| Crystal | Symmetry | Functional | Remark | Total magnetic moment [μB/formula unit] |
|---|---|---|---|---|
| rhombohedral Cu15O8 | R-3m | r2SCAN+U+rVV10 | the magnetic order is undecided | 0.84 |
| CoTeO3 | Pnma | r2SCAN+U | - | 0.00 |
| cubic ZrO2 | - | HSE06 | - | 0.00 |
| tetragonal SnRuSr2O6 | P4/mmm | r2SCAN | doubtful; another spin order may be lower | 2.05 |
| Ti2Os4GaAs | P4/mmm | r2SCAN | - | 0.00 |
| monoclinic Ti2Sr2O5 | Cc | r2SCAN+U | - | 2.00 |
| monoclinic Sc2Te2ICl | P2_1/m | r2SCAN+D4 | - | 0.00 |
| monoclinic TiPbO3 | P2/c | r2SCANh | - | 0.00 |
| tetragonal Ta2SrO2Cl8 | P4/nnc | r2SCAN+rVV10 | - | 0.00 |
| LiCu3Bi8Te2 | P3m1 | r2SCAN+rVV10 | - | 0.00 |
| tetragonal Pt2Mg2Sr | I4/mmm | r2SCAN | - | 0.00 |
| cubic NpH2 | Fm-3m | vdW-DF2 | not the ground state | 4.04 |
| monoclinic HfCu2I6 | P2_1/c | r2SCAN+rVV10 | - | 0.00 |
| trigonal HfK2F6 | P-3 | r2SCAN+rVV10 | - | 0.00 |
| monoclinic FeO2H2F | Cc | r2SCAN | - | 0.00 |
| cubic BiPbLi2 | Fm-3m | r2SCAN+rVV10 | - | 0.00 |
| orthorhombic IrPtBr7 | C222_1 | r2SCAN+rVV10 | - | 0.00 |
| hexagonal Sn4Au3Na | P6_3mc | r2SCAN | - | 0.00 |
| hexagonal Bi2Ge3O9 | P6_3/m | r2SCAN | - | 0.00 |
| monoclinic SbAsTe3 | P2_1/m | r2SCAN+rVV10 | - | 0.00 |
| tetragonal FeMn | P4/mmm | PBE | - | 0.79 |
| rhombohedral Mo3Se4 | R-3m | LDA | not the ground state; doubtful: a missing or small moment may come from starting with too little spin, or none | 0.00 |
| tetragonal NiCoMgSi2 | P4/nmm | PBEsol | - | 0.00 |
| CrO2 | Pa-3 | r2SCAN | - | 2.00 |